DFT results

| compound | symmetry | functional | unit cell volume [Å³] | number of atoms in the cell |
|---|---|---|---|---|
| Sc4FeRuPd2 | P4/mmm | PBEsol | 129.8 | 8 |